First-principles data

Crystal & Symmetry & Case & Functional & Remark & Result \\
\hline
HfZrMoRh & F-43m & Ag substituting for Rh, 1 in 8 & vdW-DF-C09 & - & average DOS within approximately ±0.4 eV of the Fermi level 0.785 states/eV per atom \\
orthorhombic Co3Ni5 & Pmm2 & neutral Co vacancy (site 1 of 3), 32 atoms/cell & r²SCAN+rVV10 & - & average DOS within approximately ±0.4 eV of the Fermi level 1.051 states/eV per atom; spin polarisation of the electronic states near the Fermi level -73.55 %; maximum site-projected spin moment 2.046 μB \\
Sc4GaC2Sb & P-6m2 & neutral Sb vacancy, 32-atom cell & r2SCAN & - & average DOS within approximately ±0.4 eV of the Fermi level 0.345 states/eV per atom \\
LaMn2Si2C & P4/mmm & spins alternating (100) planes & PBEsol & - & average DOS within approximately ±0.4 eV of the Fermi level 0.727 states/eV per atom; maximum site-projected spin moment 0.000 μB; energy referenced to the solution from a ferromagnetic initial guess 3.11 meV per Mn atom \\
tetragonal Sc5MnPd4 & P4/mmm & spin polarisation off & r2SCAN & - & average DOS within approximately ±0.4 eV of the Fermi level 0.847 states/eV per atom \\
monoclinic SrZn3 & C2/m & (100) surface, 6.1 Å thick & r²SCAN+rVV10 & - & average DOS within approximately ±0.4 eV of the Fermi level 0.584 states/eV per atom \\
Fe3Co4Pt & I4/mmm & - & PBEsol & - & average DOS within approximately ±0.4 eV of the Fermi level 0.836 states/eV per atom; spin polarisation of the electronic states near the Fermi level -47.81 %; maximum site-projected spin moment 2.866 μB \\
Zr3TaV4Ge4 & I4mm & - & r²SCAN+D3(BJ)-ATM & - & average DOS within approximately ±0.4 eV of the Fermi level 0.440 states/eV per atom \\
In8TeSeS2 & Pmm2 & 2 + 2 superlattice & r2SCAN & doubtful & average DOS within approximately ±0.4 eV of the Fermi level 0.252 states/eV per atom \\
cubic Ta3Sn & Pm-3n & - & optB86b-vdW & - & average DOS within approximately ±0.4 eV of the Fermi level 1.000 states/eV per atom \\
tetragonal Sc2RhPd & P4/mmm & - & HSE03 & - & average DOS within approximately ±0.4 eV of the Fermi level 0.482 states/eV per atom \\
orthorhombic FeB & Cmcm & Rh substituting for Fe, 1 out of 12 & r2SCAN & - & average DOS within approximately ±0.4 eV of the Fermi level 0.448 states/eV per atom; spin polarisation of the electronic states near the Fermi level -47.32 %; M_tot per cell 21.89 μB; maximum site-projected spin moment 2.241 μB \\
orthorhombic V3C & Pmmn & neutral vanadium vacancy (15-fold site), 32 atoms/cell & r²SCAN+D3(BJ)-ATM & - & average DOS within approximately ±0.4 eV of the Fermi level 0.655 states/eV per atom \\
tetragonal InBi & P4/nmm & Lu substituting for In, 6.25% Lu-doped & HSE12s & - & average DOS within approximately ±0.4 eV of the Fermi level 0.266 states/eV per atom \\
tetragonal Zr2IrPt3Si4 & P-4m2 & - & r2SCAN & - & average DOS within approximately ±0.4 eV of the Fermi level 0.195 states/eV per atom \\
monoclinic LaRhSi2 & C2/c & K substituting for La, 1 out of 8 & PBEsol & - & average DOS within approximately ±0.4 eV of the Fermi level 0.538 states/eV per atom \\